DFT results

When In₃O₃N [#166] (at 300 K) is calculated with DFT-r2SCAN, the median mean free path of heat-carrying phonons is 220 nm, the thermal-conductivity-weighted median phonon group velocity is 2.9 km/s and the median lifetime of heat-carrying phonons is 65 ps.
We ran DFT-r2SCAN on Lu2Mo4O15 [P21/c] and found that its frequency of the most intense IR-active phonon is 846 cm⁻¹, its integrated intensity of the strongest infrared absorption band is 2548 km/mol, its sum of IR intensities is 17950 km/mol and its highest polar LO phonon frequency is 1000 cm⁻¹.
When NaNdFeWO₆ [#4] is calculated with r²SCAN+U, the elastic stiffness C11 is 205 GPa, the elastic stiffness C12 is 101 GPa, the elastic stiffness C13 is 97.1 GPa, the elastic stiffness C22 is 183 GPa, the elastic stiffness C23 is 97.7 GPa and the elastic stiffness C33 is 231 GPa.
When Fe3Sn [Pmmn] is calculated with DFT-r2SCAN, the mean atoms-in-molecules (AIM) charge on Fe is 0.04 e and the mean atoms-in-molecules (AIM) charge on Sn is -0.13 e.
When Th₂Hg [#140] is calculated with DFT-r2SCAN, the DOS at EF with SOC is 1.00 per eV per atom.
We ran r²SCAN+U on a beta-cobaltous sulfate(1 1 0) slab (O termination above O) and found that its perpendicular relaxation of the outermost oxygen atoms away from the slab's central plane is 0.06 Å.
We ran DFT-r2SCAN on TiNbSnN [P-6m2] and found that its interband ε2 at 0.5 eV is 60, its interband ε2 at 0.75 eV is 51, its interband ε2 at 1 eV is 32, its interband ε2 at 1.25 eV is 32, its interband ε2 at 1.5 eV is 24 and its interband ε2 at 2 eV is 15.
We ran r²SCAN+rVV10 on Fm-3m Ir2P(100) on Fm-3m TbN(100) and found that its shortest interatomic distance across the interface is 2.19 Å and its interface dipole barrier is 2.09 eV.